With r2SCAN+SOC, we obtain for PdAg3 (I4/mmm) a cell volume of 132.6 Å³ and a number of formula units Z of 2.